alpha-quartz SiO2 was studied in r2SCAN+D4, where its unit cell volume equals 111.8 Å³ and its number of formula units Z equals 3.
Sn3Ge in Fm-3m was studied in HSE03, where its unit cell volume equals 397.1 Å³ and its number of atoms in the cell equals 16.